{"compound": "Ag3Au2Sb", "space_group": "P-62m, hexagonal", "method": "r2SCAN+rVV10", "volume of the unit cell [Å³]": 109.6, "number of atoms in the cell": 6, "volume per atom [Å³]": 18.27}
{"compound": "Hg3AsClI2", "space_group": "Pm, monoclinic", "method": "PBEsol", "unit cell volume [Å³]": 226.8, "number of formula units Z": 1, "volume per atom [Å³]": 32.39}
{"compound": "Fe3Se", "space_group": "Cmcm, orthorhombic", "method": "r2SCAN+rVV10", "cell volume V [Å³]": 221.9, "number of formula units Z": 4}
{"compound": "HfPSe", "space_group": "P4/nmm, tetragonal", "method": "r2SCAN", "unit-cell volume (6 atoms) [Å³]": 120.5, "volume per atom [Å³]": 20.09}
{"compound": "cubic perovskite YAlO3", "space_group": "Pm-3m", "method": "PBEsol", "volume of the conventional unit cell [Å³]": 49.70, "number of formula units Z": 1}
{"compound": "C4H4I2", "space_group": "P-1", "method": "HSE06+D3", "unit cell volume (20 atoms) [Å³]": 351.1}
{"compound": "Fe7Co8Sn", "space_group": "R-3m", "method": "r2SCAN", "cell volume V (hexagonal axes, 48 atoms) [Å³]": 572.6}
{"compound": "Sc4SbS2", "space_group": "C2/m, monoclinic", "method": "r2SCAN+rVV10", "unit-cell volume (14 atoms) [Å³]": 303.5}
{"compound": "Ca4Pd3AuAl4Ge4", "space_group": "R3m", "method": "r2SCAN", "unit-cell volume (hexagonal axes, 48 atoms) [Å³]": 1010}
{"compound": "TiSnPt10P2", "space_group": "I4/mmm, tetragonal", "method": "PBEsol", "volume of the conventional unit cell (Z = 2) [Å³]": 428.8, "volume per atom [Å³]": 15.31}
{"compound": "LiNi2O4", "space_group": "Imma", "method": "HSE06", "unit cell volume [Å³]": 255.4, "number of formula units Z": 4}
{"compound": "Pd2In3", "space_group": "P-3m1", "method": "vdW-DF3-opt2", "unit cell volume [Å³]": 100.5, "number of atoms in the cell": 5, "volume per atom [Å³]": 20.09}
{"compound": "In3Se3S", "space_group": "R-3m, rhombohedral", "method": "TM", "unit cell volume (hexagonal axes, Z = 6) [Å³]": 1104, "volume per atom [Å³]": 26.28}
{"compound": "cubic perovskite strontium cobaltate", "method": "r2SCAN", "cell volume (Z = 1) [Å³]": 54.60}
{"compound": "Cd2Sn2AsP3", "space_group": "C2, monoclinic", "method": "HSE06", "unit cell volume (16 atoms) [Å³]": 418.7}
{"compound": "In3Al2P3As2", "space_group": "R3m, rhombohedral", "method": "r2SCAN", "unit cell volume (hexagonal axes) [Å³]": 737.6, "number of atoms in the cell": 30}
{"compound": "NbAg", "space_group": "P4/mmm, tetragonal", "method": "r2SCAN", "unit cell volume [Å³]": 34.60, "number of atoms in the cell": 2}
{"compound": "Mo4Co4SiGe3", "space_group": "P-43m, cubic", "method": "PET-OMat-S (machine-learned potential)", "unit-cell volume [Å³]": 177.8, "number of formula units Z": 1}
{"compound": "SnGe3", "space_group": "P63mc", "method": "MACE-MPA-0 (machine-learned potential)", "volume of the unit cell (8 atoms) [Å³]": 210.7}
{"compound": "ordered MnS0.5Se0.5", "space_group": "R-3m, rhombohedral", "method": "r2SCAN", "unit cell volume (hexagonal axes, 12 atoms) [Å³]": 221.7}
{"compound": "Cs5GeBi2As", "space_group": "Pnma, orthorhombic", "method": "HSE06", "unit cell volume (36 atoms) [Å³]": 1655}
{"compound": "MgSnH6", "space_group": "R-3, rhombohedral", "method": "r2SCAN", "volume of the conventional unit cell (hexagonal axes, 24 atoms) [Å³]": 259.0}
{"compound": "GeP4Se8", "space_group": "F-43m, cubic", "method": "r2SCAN+rVV10", "volume of the unit cell (52 atoms) [Å³]": 1229}
{"compound": "lithium borofluoride", "space_group": "Cmcm, orthorhombic", "method": "r2SCAN", "unit cell volume (24 atoms) [Å³]": 240.2}
{"compound": "KLaTi2O6", "space_group": "Pmm2", "method": "PET-OMAD-S (machine-learned potential)", "cell volume [Å³]": 120.1, "number of formula units Z": 1, "volume per atom [Å³]": 12.01}
{"compound": "Ta5Pd", "space_group": "P-1", "method": "PBEsol", "unit cell volume [Å³]": 102.9, "number of atoms in the cell": 6}
{"compound": "ZrSiO4", "space_group": "I41/amd", "method": "r2SCAN", "volume of the conventional unit cell (Z = 4) [Å³]": 262.8, "volume per atom [Å³]": 10.95}
{"compound": "PdPtZn2", "space_group": "Fm-3m", "method": "r2SCAN", "conventional cell volume (16 atoms) [Å³]": 224.3}
{"compound": "ZnSiSb2", "space_group": "I-42d, tetragonal", "method": "r2SCAN", "volume of the unit cell [Å³]": 439.3, "number of atoms in the cell": 16}
{"compound": "Cd2Mg6Hg2S8TeSe", "space_group": "Pm", "method": "MACE-MPA-0 (machine-learned potential)", "unit cell volume [Å³]": 519.3, "number of formula units Z": 1}
{"compound": "TaVO5", "space_group": "I4mm, tetragonal", "method": "PBE", "cell volume [Å³]": 244.1, "number of formula units Z": 2}
{"compound": "MoTcF7", "space_group": "Cmmm", "method": "r2SCAN+U", "cell volume (36 atoms) [Å³]": 510.5, "volume per atom [Å³]": 14.18}